Calculated properties

We ran SCAN on NaCl (sodium chloride) (at 2 GPa) and found that its effective mass of electrons is 0.40 m₀. We ran PET-MAD-S 1.6 (machine-learned potential) on the (010) surface plane of Nb3CN2 (#38) (13.7 Å film) and found that its E_surf is 3.02 J/m^2. We ran r2SCAN meta-GGA on CsNpO4 (cesium neptunium oxide) (#14) and found that its crystal density is 6.37 g/cm^3 and its cohesive energy of the solid is 5.36 eV/atom. We ran HSE06 hybrid DFT on GdZnPO (#166) and found that its crystal density is 6.59 g/cm^3.